DFT results

| Formula | Symmetry | Theory | Cell volume [Å³] | Number of formula units Z |
|---|---|---|---|---|
| Si3CGe2 | Cm | PET-MAD-S 1.6 (machine-learned potential) | 408.9 | 4 |